We ran r²SCAN on tetragonal MoAu2O4 (P4/nbm) and found that its total magnetization is 0.00 μB per formula unit.

When Heusler VFe2Si is calculated with PBE, the magnetic moment is 0.00 μB per formula unit.

When delta-Ni2Si is calculated with r²SCAN, the magnetic moment is 0.00 μB per formula unit.

When Rb7Br9 (P2/m) is calculated with r²SCAN, the total magnetic moment is 0.00 μB/formula unit.

When Hf2TlC (P63/mmc) is calculated with r²SCAN, the total spin moment is 0.00 μB/formula unit.

When hexagonal Al3RuGd10 (P63/mmc) is calculated with PBE+U (remark: another spin order may be lower), the total magnetization is 74.70 μB per formula unit.

When cubic PbMn3 (Pm-3m) is calculated with AM05 (remark: not the ground state), the magnetic moment is 10.95 μB/formula unit.

When CaMn2ZrO6 (R3) is calculated with r2SCAN+U, the magnetic moment is 8.0 μB/formula unit.

We ran r²SCAN on orthorhombic Sn5NbCs2 (Cmcm) and found that its total spin moment is 0.00 μB/formula unit.

When BeCl2 (Cmce) is calculated with HSE06+D3, the total spin moment is 0.00 μB/formula unit.

When ZnAl2TaS6 (Pmc21) is calculated with r2SCAN+rVV10, the net moment per formula unit is 0.00 μB.

When hexagonal W2Ta3Ti2N8 (P-6m2) is calculated with r²SCAN, the total spin moment per formula unit is 0.00 μB.

We ran HSE06 on Ni5Al (P4/mmm) (remark: doubtful: the cell isn't fully relaxed; another spin order may be lower) and found that its total spin moment is 3.05 μB/formula unit.

We ran PBE+U on hexagonal Al3Ni2Gd (P6/mmm) (remark: other calculations of this phase find no net moment) and found that its magnetic moment is 2.41 μB/formula unit.

We ran r2SCAN+SOC on B2 FeCo (Pm-3m) and found that its magnetic moment per formula unit is 4.80 μB.

We ran r²SCAN on Zr3Mn (Cmcm) and found that its magnetic moment is 0.00 μB/formula unit.

When orthorhombic SnZnN2 (Pna21) is calculated with r²SCAN, the net magnetic moment is 0.00 μB/formula unit.

When orthorhombic ScTeS (Cmcm) is calculated with r2SCAN+rVV10, the total spin moment per formula unit is 0.00 μB.

When orthorhombic GaSiSb (Pmn21) is calculated with r2SCAN+rVV10, the net moment per formula unit is 0.00 μB.

When hexagonal Hf5SiBi3 (P63/mcm) is calculated with r2SCAN+rVV10, the magnetic moment is 0.00 μB per formula unit.

We ran r²SCAN on Co2TiGa (Fm-3m) and found that its total spin moment is 0.00 μB per formula unit.

When rhombohedral Sb4MnSe8 (R-3m) is calculated with HSE06 (remark: another spin order may be lower), the net moment is 4.19 μB/formula unit.

We ran r²SCAN on hexagonal Ir6DyB4 (P6/mmm) (remark: 4f moments left out) and found that its total spin moment is 0.00 μB per formula unit.

When rhombohedral ZrHCl (R-3m) is calculated with r²SCAN, the net magnetic moment is 0.00 μB per formula unit.

We ran LDA+U on orthorhombic ZnCu2MgO4 (Pmm2) (remark: another spin order may be lower) and found that its magnetic moment is 0.90 μB/formula unit.

We ran r2SCAN+U on MnHfF6 (Fm-3m) and found that its net magnetic moment is 0.00 μB per formula unit.

When triclinic W3Sr2K2O12 (P1) is calculated with r²SCAN, the magnetic moment is 0.00 μB per formula unit.

We ran r²SCAN on monoclinic Pd3PtGe2V2 (Pm) (remark: another spin order may be lower) and found that its magnetic moment is 3.58 μB per formula unit.

We ran MS2 on L12 Fe3Ge and found that its total magnetic moment per formula unit is 6.4 μ_B.

When monoclinic CoNiF5 (Cc) is calculated with r2SCAN+U, the net moment is 0.00 μB/formula unit.

When cubic TiNi4SiO8 (F-43m) is calculated with RPBE (remark: another spin order may be lower), the net moment is 7.82 μB/formula unit.

We ran HSE06+D3 on Be2TeSe (I-42d) and found that its total magnetic moment per formula unit is 0.00 μB.